Ga-site Fe (Fe_Ga) in GaAl3N4 (Pmn2_1, #31) was studied in r²SCAN with HSE06 band edges, where its ZPL (h⁺ capture at q = -1) equals 3.57 eV, its Franck–Condon relaxation energy on hole trapping by the -1 charge state equals 0.61 eV, its mean phonon energy E_ph for capture of a hole by the -1 charge state equals 85 meV, its Huang–Rhys factor (lower bound) for hole capture in the -1 charge state equals 7.2, its crossing-point barrier for nonradiative multiphonon hole capture by the center in charge state -1 equals 3.57 eV and its E_em (radiative h⁺ capture, initial charge -1) equals 2.96 eV.

Within r²SCAN with HSE06 band edges, the Be vacancy (V_Be) in HgBeSe2 (Pna2_1, #33) is found to have a ZPL energy for electron capture by the -1 charge state of 1.14 eV, a lattice relaxation energy for electron capture by the -1 charge state of 0.47 eV, an average vibrational quantum for electron capture by a centre of charge -1 of 29 meV, a lower bound on the Huang–Rhys factor S for electron capture in charge state -1 of 16.3, a classical activation energy for non-radiative electron capture by a centre of charge -1 of 0.25 eV and a photoluminescence peak energy for radiative recombination of a conduction-band electron with the defect in charge state -1 of 0.68 eV.

O on F's site in ZnTiF6 (R-3) was studied in r²SCAN with HSE06 band edges, where its ZPL energy for electron capture by the 0 charge state equals 3.29 eV, its lattice relaxation energy for electron capture by the 0 charge state equals 2.01 eV, its average vibrational quantum for electron capture by a centre of charge 0 equals 57 meV, its lower bound on the Huang–Rhys factor S for electron capture in charge state 0 equals 35.2, its classical activation energy for non-radiative electron capture by a centre of charge 0 equals 0.20 eV and its photoluminescence peak energy for radiative recombination of a conduction-band electron with the defect in charge state 0 equals 1.28 eV.

Hf-site Ta (Ta_Hf) in Ag2HfF6 (P-62m, #189) was studied in r²SCAN with HSE06 band edges (remark: further charges may be stable), where its ZPL (h⁺ capture at q = 0) equals 3.60 eV, its Franck–Condon relaxation energy on hole trapping by the 0 charge state equals 1.27 eV, its mean phonon energy E_ph for capture of a hole by the 0 charge state equals 47 meV, its Huang–Rhys factor (lower bound) for hole capture in the 0 charge state equals 27.3, its crossing-point barrier for nonradiative multiphonon hole capture by the center in charge state 0 equals 1.06 eV and its E_em (radiative h⁺ capture, initial charge 0) equals 2.33 eV.

Within r²SCAN with HSE06 band edges, a N-on-O antisite (N_O) in Sr3P6O6N8 (P-3, #147) is found to have a ZPL energy for electron capture by the 0 charge state of 4.63 eV, a lattice relaxation energy for electron capture by the 0 charge state of 1.30 eV, an average vibrational quantum for electron capture by a centre of charge 0 of 81 meV, a lower bound on the Huang–Rhys factor S for electron capture in charge state 0 of 16.1 and a photoluminescence peak energy for radiative recombination of a conduction-band electron with the defect in charge state 0 of 3.32 eV.

The Ta vacancy (V_Ta) in lithiowodginite (LiTa3O8) (site 8f at 0.24 0.09 0.75) was studied in r²SCAN with HSE06 band edges, where its ZPL (h⁺ capture at q = -3) equals 2.53 eV.

The Ga vacancy (V_Ga) in InGaS3 (Cmc2_1, #36) was studied in r²SCAN+rVV10 with HSE06 band edges (remark: further charges may be stable), where its ZPL energy for electron capture by the 0 charge state equals 1.47 eV, its lattice relaxation energy for electron capture by the 0 charge state equals 0.43 eV, its average vibrational quantum for electron capture by a centre of charge 0 equals 29 meV, its lower bound on the Huang–Rhys factor S for electron capture in charge state 0 equals 14.5 and its photoluminescence peak energy for radiative recombination of a conduction-band electron with the defect in charge state 0 equals 1.04 eV.

Within r²SCAN with HSE06 band edges, Mg-site Li (Li_Mg) in high-pressure clinoenstatite (MgSiO3) (C2/c, #15) (site 4e at 0 0.73 0.25) (remark: further charges may be stable) is found to have a ZPL energy for electron capture by the 0 charge state of 4.81 eV, a lattice relaxation energy for electron capture by the 0 charge state of 1.39 eV, an average vibrational quantum for electron capture by a centre of charge 0 of 86 meV, a lower bound on the Huang–Rhys factor S for electron capture in charge state 0 of 16.2, a classical activation energy for non-radiative electron capture by a centre of charge 0 of 2.10 eV and a photoluminescence peak energy for radiative recombination of a conduction-band electron with the defect in charge state 0 of 3.42 eV.

N-site C (C_N) in SrMg3SiN4 (I4_1/a, #88) (site 16f at 0.05 0.08 0.2) was studied in r²SCAN with HSE06 band edges, where its ZPL energy for electron capture by the 0 charge state equals 2.15 eV, its lattice relaxation energy for electron capture by the 0 charge state equals 0.80 eV, its average vibrational quantum for electron capture by a centre of charge 0 equals 64 meV, its lower bound on the Huang–Rhys factor S for electron capture in charge state 0 equals 12.6, its classical activation energy for non-radiative electron capture by a centre of charge 0 equals 0.57 eV and its photoluminescence peak energy for radiative recombination of a conduction-band electron with the defect in charge state 0 equals 1.35 eV.

Within r²SCAN+rVV10 with HSE06 band edges, Ga-site Fe (Fe_Ga) in GaAlSb2 (I-42d, #122) is found to have a ZPL energy for electron capture by the 0 charge state of 0.91 eV, a lattice relaxation energy for electron capture by the 0 charge state of 0.07 eV, a photoluminescence peak energy for radiative recombination of a conduction-band electron with the defect in charge state 0 of 0.85 eV and a full width at half maximum of the emission band at 300 K for electron capture at charge 0 of 0.14 eV.

Fe on Y's site in Y2TeSe2 (Immm) was studied in r²SCAN+rVV10 with HSE06 band edges, where its ZPL energy for electron capture by the 0 charge state equals 1.17 eV, its lattice relaxation energy for electron capture by the 0 charge state equals 0.31 eV, its average vibrational quantum for electron capture by a centre of charge 0 equals 19 meV, its lower bound on the Huang–Rhys factor S for electron capture in charge state 0 equals 16.3, its classical activation energy for non-radiative electron capture by a centre of charge 0 equals 0.60 eV and its photoluminescence peak energy for radiative recombination of a conduction-band electron with the defect in charge state 0 equals 0.86 eV.

Within r²SCAN with HSE06 band edges, N on Ga's site in Ga3AlN4 (P-43m) is found to have a ZPL (h⁺ capture at q = 0) of 2.16 eV, a Franck–Condon relaxation energy on hole trapping by the 0 charge state of 1.20 eV, a mean phonon energy E_ph for capture of a hole by the 0 charge state of 31 meV, a Huang–Rhys factor (lower bound) for hole capture in the 0 charge state of 38.3, a crossing-point barrier for nonradiative multiphonon hole capture by the center in charge state 0 of 0.19 eV and an E_em (radiative h⁺ capture, initial charge 0) of 0.96 eV.

Within r²SCAN with HSE06 band edges, a Ca interstitial (Ca_i) in α-CaAlF5 (C2/c, #15) (remark: further charges may be stable) is found to have a ZPL (h⁺ capture at q = +1) of 7.84 eV, a Franck–Condon relaxation energy on hole trapping by the +1 charge state of 1.85 eV, a mean phonon energy E_ph for capture of a hole by the +1 charge state of 45 meV, a Huang–Rhys factor (lower bound) for hole capture in the +1 charge state of 41.0, a crossing-point barrier for nonradiative multiphonon hole capture by the center in charge state +1 of 4.86 eV and an E_em (radiative h⁺ capture, initial charge +1) of 6.00 eV.

Within HSE, S-site Cl (Cl_S) in molybdenite (MoS2) (P6_3/mmc, #194) (remark: further charges may be stable; The perfect crystal gains by a distortion that a defect or a carrier set off in another calculation, so it is probably unstable at 0 K, and these numbers are for the undistorted form) is found to have a ZPL (h⁺ capture at q = 0) of 0.91 eV, a Franck–Condon relaxation energy on hole trapping by the 0 charge state of 0.26 eV, a mean phonon energy E_ph for capture of a hole by the 0 charge state of 29 meV, a Huang–Rhys factor (lower bound) for hole capture in the 0 charge state of 9.1, a crossing-point barrier for nonradiative multiphonon hole capture by the center in charge state 0 of 0.39 eV and an E_em (radiative h⁺ capture, initial charge 0) of 0.64 eV.

Mo on Hf's site in 1T-HfS2 (P-3m1) was studied in r²SCAN+rVV10 with HSE06 band edges (remark: further charges may be stable), where its ZPL (h⁺ capture at q = -1) equals 1.29 eV, its Franck–Condon relaxation energy on hole trapping by the -1 charge state equals 0.30 eV, its mean phonon energy E_ph for capture of a hole by the -1 charge state equals 32 meV, its Huang–Rhys factor (lower bound) for hole capture in the -1 charge state equals 9.5, its crossing-point barrier for nonradiative multiphonon hole capture by the center in charge state -1 equals 0.80 eV and its E_em (radiative h⁺ capture, initial charge -1) equals 0.99 eV.

Cl on O's site in smithsonite (ZnCO3) (R-3c) was studied in r²SCAN with HSE06 band edges, where its ZPL (h⁺ capture at q = -1) equals 3.73 eV, its Franck–Condon relaxation energy on hole trapping by the -1 charge state equals 2.08 eV, its mean phonon energy E_ph for capture of a hole by the -1 charge state equals 60 meV, its crossing-point barrier for nonradiative multiphonon hole capture by the center in charge state -1 equals 0.33 eV, its E_em (radiative h⁺ capture, initial charge -1) equals 1.65 eV and its emission FWHM at 300 K for hole capture in charge state -1 equals 0.92 eV.